{"compound": "BZO", "space_group": "I4/mcm", "method": "r2SCAN+D3(BJ)-ATM", "unit-cell volume [Å³]": 295.5, "number of formula units Z": 4, "volume per atom [Å³]": 14.78}
{"compound": "zinc telluride", "space_group": "R3̄m", "method": "r2SCAN+D3(BJ)", "unit-cell volume (hexagonal axes, Z = 6) [Å³]": 333.6}
{"compound": "ZnMoO₄·H₂O", "space_group": "Fddd", "method": "DFT-r2SCAN", "unit cell volume (Z = 16) [Å³]": 2389}
{"compound": "TaNb₃As₂P₂", "space_group": "Pmm2", "method": "PET-MAD-S 1.6 (machine-learned potential)", "unit-cell volume [Å³]": 133.8, "number of formula units Z": 1}